First-principles data

BiNaTe2 [R-3m]; r2SCAN+rVV10 shifted to the HSE06 gap; real part of the refractive index at 589 nm with the electric field perpendicular to c: 5.60; c-axis refractive index at 589 nm: 4.17
AuAgY2Se4 [P-6m2]; r2SCAN+rVV10 shifted to the HSE06 gap; real part of the refractive index at 589 nm with the electric field perpendicular to c: 2.46; c-axis refractive index at 589 nm: 2.79
FeRaIO6 [P312]; r2SCAN shifted to the HSE06 gap; real part of the refractive index at 589 nm with the electric field perpendicular to c: 1.91; c-axis refractive index at 589 nm: 1.83
RbCu2HfCl8 [P-1]; r2SCAN+rVV10 shifted to the HSE06 gap; RI at 589 nm (13° from the c axis): 1.68; index of refraction at 589 nm along a principal axis tilted 27° from b: 1.73; refractive index at 589 nm for light polarized almost perpendicular to the bc plane: 1.88
C10H8Cl4N2Zn [P-1]; r2SCAN+rVV10 shifted to the HSE06 gap; index of refraction at 589 nm along a principal axis tilted 26° from b: 1.67; RI at 589 nm (34° from the c axis): 1.78; RI at 589 nm (vibration direction 19° from a): 1.98
ordered Mg0.5Zn0.5Se [Pmn2_1]; r2SCAN+rVV10 shifted to the HSE06 gap; refractive index along the a axis at 589 nm: 2.38; n (E ∥ b, λ = 589 nm): 2.36; c-axis refractive index at 589 nm: 2.39
InCmBr6 [C2]; r2SCAN+rVV10 shifted to the HSE06 gap; index of refraction at 589 nm almost perpendicular to the ab-plane: 1.99; RI at 589 nm (vibration direction 4° from a): 2.03; n (E ∥ b, λ = 589 nm): 2.03
Mn2Ca11N10 [Cm]; r2SCAN shifted to the HSE06 gap; RI at 589 nm (12° from the c axis): 2.29; n (E ∥ b, λ = 589 nm): 2.30; RI at 589 nm (vibration direction 15° from a): 2.41